orthorhombic barium chromium selenide BaCrSe3 (space group C2221, #20) | r2SCAN+rVV10 | Drude plasma energy ħΩ_p: 1.38 eV | rms Fermi velocity ⟨v_F²⟩^(1/2): 1.86 ×10⁵ m/s | figure of merit ρ0λ: 53.2 ×10⁻¹⁶ Ω m² | lowest free-carrier plasma energy: 0.74 eV | max. plasma freq.: 1.86 eV | resistivity scaling figure of merit ρλ for the best axis: 33.0 ×10⁻¹⁶ Ω m²
SrMgRh (space group I4/mmm) | DFT-r2SCAN | Drude plasma energy ħΩ_p: 3.43 eV | rms Fermi velocity ⟨v_F²⟩^(1/2): 5.04 ×10⁵ m/s | figure of merit ρ0λ: 22.8 ×10⁻¹⁶ Ω m² | lowest free-carrier plasma energy: 2.73 eV | max. plasma freq.: 3.74 eV | resistivity scaling figure of merit ρλ for the best axis: 19.2 ×10⁻¹⁶ Ω m²
monoclinic intermetallic Ni2Cu5Zn2 (space group Cm, #8) | DFT-r2SCAN | Drude plasma energy ħΩ_p: 6.42 eV | rms Fermi velocity ⟨v_F²⟩^(1/2): 7.12 ×10⁵ m/s | figure of merit ρ0λ: 8.74 ×10⁻¹⁶ Ω m² | lowest free-carrier plasma energy: 5.35 eV | max. plasma freq.: 7.13 eV | resistivity scaling figure of merit ρλ for the best axis: 7.34 ×10⁻¹⁶ Ω m²
tetragonal intermetallic MnNiZn2 (space group I4/mmm, #139) | DFT-r2SCAN | Drude plasma energy ħΩ_p: 6.18 eV | rms Fermi velocity ⟨v_F²⟩^(1/2): 6.32 ×10⁵ m/s | figure of merit ρ0λ: 10.1 ×10⁻¹⁶ Ω m² | lowest free-carrier plasma energy: 5.74 eV | max. plasma freq.: 6.98 eV | resistivity scaling figure of merit ρλ for the best axis: 9.06 ×10⁻¹⁶ Ω m²
tetragonal intermetallic MgVPd2 (space group P4/mmm, #123) | DFT-r2SCAN | Drude plasma energy ħΩ_p: 3.07 eV | rms Fermi velocity ⟨v_F²⟩^(1/2): 3.38 ×10⁵ m/s | figure of merit ρ0λ: 18.7 ×10⁻¹⁶ Ω m² | lowest free-carrier plasma energy: 2.62 eV | max. plasma freq.: 3.27 eV | resistivity scaling figure of merit ρλ for the best axis: 16.5 ×10⁻¹⁶ Ω m²
tetragonal intermetallic Mg2Rh2Ga (space group P4/mbm, #127) | DFT-r2SCAN | Drude plasma energy ħΩ_p: 4.36 eV | rms Fermi velocity ⟨v_F²⟩^(1/2): 7.08 ×10⁵ m/s | figure of merit ρ0λ: 20.7 ×10⁻¹⁶ Ω m² | lowest free-carrier plasma energy: 2.87 eV | max. plasma freq.: 6.38 eV | resistivity scaling figure of merit ρλ for the best axis: 10.5 ×10⁻¹⁶ Ω m²
Mg2Ir2Si (space group C2/c) | DFT-r2SCAN | Drude plasma energy ħΩ_p: 2.06 eV | rms Fermi velocity ⟨v_F²⟩^(1/2): 3.99 ×10⁵ m/s | figure of merit ρ0λ: 51.4 ×10⁻¹⁶ Ω m² | lowest free-carrier plasma energy: 1.68 eV | max. plasma freq.: 2.53 eV | resistivity scaling figure of merit ρλ for the best axis: 34.9 ×10⁻¹⁶ Ω m²
Ca3Au8Sb (space group R3m) | DFT-r2SCAN | Drude plasma energy ħΩ_p: 3.10 eV | rms Fermi velocity ⟨v_F²⟩^(1/2): 4.82 ×10⁵ m/s | figure of merit ρ0λ: 26.7 ×10⁻¹⁶ Ω m² | lowest free-carrier plasma energy: 2.34 eV | max. plasma freq.: 3.42 eV | resistivity scaling figure of merit ρλ for the best axis: 23.1 ×10⁻¹⁶ Ω m²
rhombohedral intermetallic La2Pt7 (space group R-3m, #166) | DFT-r2SCAN | Drude plasma energy ħΩ_p: 2.42 eV | rms Fermi velocity ⟨v_F²⟩^(1/2): 2.19 ×10⁵ m/s | figure of merit ρ0λ: 21.4 ×10⁻¹⁶ Ω m² | lowest free-carrier plasma energy: 2.18 eV | max. plasma freq.: 2.53 eV | resistivity scaling figure of merit ρλ for the best axis: 20.1 ×10⁻¹⁶ Ω m²
HfRuIn5 (space group P4/mmm) | DFT-r2SCAN | Drude plasma energy ħΩ_p: 4.77 eV | rms Fermi velocity ⟨v_F²⟩^(1/2): 6.56 ×10⁵ m/s | figure of merit ρ0λ: 15.1 ×10⁻¹⁶ Ω m² | lowest free-carrier plasma energy: 4.17 eV | max. plasma freq.: 5.04 eV | resistivity scaling figure of merit ρλ for the best axis: 13.5 ×10⁻¹⁶ Ω m²
monoclinic cesium silver gold fluoride Cs4AgAuF (space group P21/m, #11) | DFT-r2SCAN | Drude plasma energy ħΩ_p: 1.62 eV | rms Fermi velocity ⟨v_F²⟩^(1/2): 2.68 ×10⁵ m/s | figure of merit ρ0λ: 52.7 ×10⁻¹⁶ Ω m² | lowest free-carrier plasma energy: 1.43 eV | max. plasma freq.: 1.84 eV | resistivity scaling figure of merit ρλ for the best axis: 40.2 ×10⁻¹⁶ Ω m²
monoclinic titanium nickel phosphide Ti3Ni5P4 (space group Pm, #6) | DFT-r2SCAN | Drude plasma energy ħΩ_p: 1.55 eV | rms Fermi velocity ⟨v_F²⟩^(1/2): 1.51 ×10⁵ m/s | figure of merit ρ0λ: 34.7 ×10⁻¹⁶ Ω m² | lowest free-carrier plasma energy: 1.43 eV | max. plasma freq.: 1.72 eV | resistivity scaling figure of merit ρλ for the best axis: 29.6 ×10⁻¹⁶ Ω m²
rhombohedral copper nickel sulfide CuNi6S8 (space group R-3, #148) | DFT-r2SCAN | Drude plasma energy ħΩ_p: 1.39 eV | rms Fermi velocity ⟨v_F²⟩^(1/2): 1.93 ×10⁵ m/s | figure of merit ρ0λ: 53.0 ×10⁻¹⁶ Ω m² | lowest free-carrier plasma energy: 1.20 eV | max. plasma freq.: 1.48 eV | resistivity scaling figure of merit ρλ for the best axis: 48.3 ×10⁻¹⁶ Ω m²
monoclinic intermetallic Ca8Ag2Al (space group C2/m, #12) | DFT-r2SCAN | Drude plasma energy ħΩ_p: 2.42 eV | rms Fermi velocity ⟨v_F²⟩^(1/2): 3.51 ×10⁵ m/s | figure of merit ρ0λ: 31.4 ×10⁻¹⁶ Ω m² | lowest free-carrier plasma energy: 2.19 eV | max. plasma freq.: 2.55 eV | resistivity scaling figure of merit ρλ for the best axis: 29.5 ×10⁻¹⁶ Ω m²
Sr3Mg7Ag2 (space group R-3m) | DFT-r2SCAN | Drude plasma energy ħΩ_p: 4.17 eV | rms Fermi velocity ⟨v_F²⟩^(1/2): 5.21 ×10⁵ m/s | figure of merit ρ0λ: 17.0 ×10⁻¹⁶ Ω m² | lowest free-carrier plasma energy: 3.82 eV | max. plasma freq.: 4.79 eV | resistivity scaling figure of merit ρλ for the best axis: 13.2 ×10⁻¹⁶ Ω m²
monoclinic La2IBr2 (space group C2/m, #12) | r2SCAN+rVV10 | Drude plasma energy ħΩ_p: 2.16 eV | rms Fermi velocity ⟨v_F²⟩^(1/2): 3.83 ×10⁵ m/s | figure of merit ρ0λ: 43.4 ×10⁻¹⁶ Ω m² | lowest free-carrier plasma energy: 0.97 eV | max. plasma freq.: 3.10 eV | resistivity scaling figure of merit ρλ for the best axis: 24.0 ×10⁻¹⁶ Ω m²
tetragonal strontium tantalum oxide Sr3Ta2O7 (space group I4/mmm, #139) | DFT-r2SCAN | Drude plasma energy ħΩ_p: 3.60 eV | rms Fermi velocity ⟨v_F²⟩^(1/2): 5.86 ×10⁵ m/s | figure of merit ρ0λ: 23.0 ×10⁻¹⁶ Ω m² | lowest free-carrier plasma energy: 0.93 eV | max. plasma freq.: 4.35 eV | resistivity scaling figure of merit ρλ for the best axis: 15.7 ×10⁻¹⁶ Ω m²
orthorhombic intermetallic Ba2Ag3Al (space group Fmmm, #69) | DFT-r2SCAN | Drude plasma energy ħΩ_p: 2.97 eV | rms Fermi velocity ⟨v_F²⟩^(1/2): 3.90 ×10⁵ m/s | figure of merit ρ0λ: 25.1 ×10⁻¹⁶ Ω m² | lowest free-carrier plasma energy: 2.14 eV | max. plasma freq.: 3.35 eV | resistivity scaling figure of merit ρλ for the best axis: 21.3 ×10⁻¹⁶ Ω m²
orthorhombic yttrium silicide Y3Si4 (space group Cmcm, #63) | DFT-r2SCAN | Drude plasma energy ħΩ_p: 3.15 eV | rms Fermi velocity ⟨v_F²⟩^(1/2): 5.24 ×10⁵ m/s | figure of merit ρ0λ: 27.0 ×10⁻¹⁶ Ω m² | lowest free-carrier plasma energy: 2.71 eV | max. plasma freq.: 3.53 eV | resistivity scaling figure of merit ρλ for the best axis: 23.2 ×10⁻¹⁶ Ω m²
Ru3RhGa4 (space group Pmmm) | DFT-r2SCAN | Drude plasma energy ħΩ_p: 5.96 eV | rms Fermi velocity ⟨v_F²⟩^(1/2): 4.87 ×10⁵ m/s | figure of merit ρ0λ: 8.77 ×10⁻¹⁶ Ω m² | lowest free-carrier plasma energy: 5.10 eV | max. plasma freq.: 6.50 eV | resistivity scaling figure of merit ρλ for the best axis: 6.36 ×10⁻¹⁶ Ω m²
tetragonal lanthanum iron germanide LaFe2Ge2 (space group I4/mmm, #139) | DFT-r2SCAN | Drude plasma energy ħΩ_p: 3.61 eV | rms Fermi velocity ⟨v_F²⟩^(1/2): 3.92 ×10⁵ m/s | figure of merit ρ0λ: 18.5 ×10⁻¹⁶ Ω m² | lowest free-carrier plasma energy: 3.49 eV | max. plasma freq.: 3.84 eV | resistivity scaling figure of merit ρλ for the best axis: 16.8 ×10⁻¹⁶ Ω m²
orthorhombic PtAsS (space group Pca21, #29) | DFT-r2SCAN | Drude plasma energy ħΩ_p: 2.98 eV | rms Fermi velocity ⟨v_F²⟩^(1/2): 3.78 ×10⁵ m/s | figure of merit ρ0λ: 23.2 ×10⁻¹⁶ Ω m² | lowest free-carrier plasma energy: 2.37 eV | max. plasma freq.: 3.69 eV | resistivity scaling figure of merit ρλ for the best axis: 17.5 ×10⁻¹⁶ Ω m²
monoclinic nickel manganese nitride NiMn2N2 (space group C2/m, #12) | DFT-r2SCAN | Drude plasma energy ħΩ_p: 1.87 eV | rms Fermi velocity ⟨v_F²⟩^(1/2): 1.66 ×10⁵ m/s | figure of merit ρ0λ: 25.6 ×10⁻¹⁶ Ω m² | lowest free-carrier plasma energy: 1.42 eV | max. plasma freq.: 2.43 eV | resistivity scaling figure of merit ρλ for the best axis: 16.0 ×10⁻¹⁶ Ω m²
Sr2Cu3Zn2 (space group C2/m) | DFT-r2SCAN | Drude plasma energy ħΩ_p: 4.90 eV | rms Fermi velocity ⟨v_F²⟩^(1/2): 6.05 ×10⁵ m/s | figure of merit ρ0λ: 13.9 ×10⁻¹⁶ Ω m² | lowest free-carrier plasma energy: 3.31 eV | max. plasma freq.: 5.58 eV | resistivity scaling figure of merit ρλ for the best axis: 11.0 ×10⁻¹⁶ Ω m²
Y3Ir2PtSn3 (space group P-62m) | DFT-r2SCAN | Drude plasma energy ħΩ_p: 3.72 eV | rms Fermi velocity ⟨v_F²⟩^(1/2): 5.17 ×10⁵ m/s | figure of merit ρ0λ: 19.7 ×10⁻¹⁶ Ω m² | lowest free-carrier plasma energy: 2.63 eV | max. plasma freq.: 5.25 eV | resistivity scaling figure of merit ρλ for the best axis: 9.90 ×10⁻¹⁶ Ω m²
tetragonal aluminum germanide Al8Ge (space group I4/mmm, #139) | DFT-r2SCAN | Drude plasma energy ħΩ_p: 10.24 eV | rms Fermi velocity ⟨v_F²⟩^(1/2): 13.2 ×10⁵ m/s | figure of merit ρ0λ: 6.53 ×10⁻¹⁶ Ω m² | lowest free-carrier plasma energy: 10.20 eV | max. plasma freq.: 10.31 eV | resistivity scaling figure of merit ρλ for the best axis: 6.34 ×10⁻¹⁶ Ω m²
AgAuZnAl (space group F-43m) | DFT-r2SCAN | Drude plasma energy ħΩ_p: 8.42 eV | rms Fermi velocity ⟨v_F²⟩^(1/2): 15.4 ×10⁵ m/s | figure of merit ρ0λ: 10.7 ×10⁻¹⁶ Ω m²
Zr2NbBi (space group P4/mmm) | DFT-r2SCAN | Drude plasma energy ħΩ_p: 4.05 eV | rms Fermi velocity ⟨v_F²⟩^(1/2): 4.85 ×10⁵ m/s | figure of merit ρ0λ: 15.2 ×10⁻¹⁶ Ω m² | lowest free-carrier plasma energy: 3.78 eV | max. plasma freq.: 4.54 eV | resistivity scaling figure of merit ρλ for the best axis: 12.7 ×10⁻¹⁶ Ω m²
tetragonal lanthanum zinc gallium germanide La2Zn4GaGe3 (space group P-4m2, #115) | DFT-r2SCAN | Drude plasma energy ħΩ_p: 4.04 eV | rms Fermi velocity ⟨v_F²⟩^(1/2): 8.02 ×10⁵ m/s | figure of merit ρ0λ: 26.0 ×10⁻¹⁶ Ω m² | lowest free-carrier plasma energy: 2.04 eV | max. plasma freq.: 4.73 eV | resistivity scaling figure of merit ρλ for the best axis: 19.7 ×10⁻¹⁶ Ω m²
Rh6ZnIn5 (space group Cmmm) | DFT-r2SCAN | Drude plasma energy ħΩ_p: 4.65 eV | rms Fermi velocity ⟨v_F²⟩^(1/2): 8.06 ×10⁵ m/s | figure of merit ρ0λ: 20.5 ×10⁻¹⁶ Ω m² | lowest free-carrier plasma energy: 4.57 eV | max. plasma freq.: 4.79 eV | resistivity scaling figure of merit ρλ for the best axis: 18.7 ×10⁻¹⁶ Ω m²
tetragonal intermetallic CaY4Rh5 (space group P4/mmm, #123) | DFT-r2SCAN | Drude plasma energy ħΩ_p: 4.62 eV | rms Fermi velocity ⟨v_F²⟩^(1/2): 6.68 ×10⁵ m/s | figure of merit ρ0λ: 16.8 ×10⁻¹⁶ Ω m² | lowest free-carrier plasma energy: 4.31 eV | max. plasma freq.: 5.19 eV | resistivity scaling figure of merit ρλ for the best axis: 15.2 ×10⁻¹⁶ Ω m²
SrMgPtGa2 (space group Imm2) | DFT-r2SCAN | Drude plasma energy ħΩ_p: 5.06 eV | rms Fermi velocity ⟨v_F²⟩^(1/2): 6.17 ×10⁵ m/s | figure of merit ρ0λ: 13.2 ×10⁻¹⁶ Ω m² | lowest free-carrier plasma energy: 4.49 eV | max. plasma freq.: 5.60 eV | resistivity scaling figure of merit ρλ for the best axis: 12.4 ×10⁻¹⁶ Ω m²